Within r2SCAN+rVV10, a-In2O3-ZnO-SnO2 (molar ratio 22:43.9:34.1) (remark: a learned potential made the glass) is found to have an optical dielectric constant of 4.40 and a static dielectric constant of 15.0.

Within r2SCAN+rVV10, a-In2O3-SnO2-ZnO (molar ratio 20.5:41:38.6) (remark: a learned potential made the glass) is found to have an optical dielectric constant of 4.41 and a static dielectric constant of 16.9.

a-Nb2O5–SiO2 (37.9 mol% Nb2O5, 62.1 mol% SiO2) was studied in r2SCAN+rVV10 (remark: a learned potential made the glass; the cells have voids), where its optical dielectric constant equals 3.27 and its static dielectric constant equals 10.4.

a-HfO2–SrO (69 mol% HfO2, 31 mol% SrO) was studied in r2SCAN+rVV10 (remark: a learned potential made the glass), where its optical dielectric constant equals 3.83 and its static dielectric constant equals 17.3.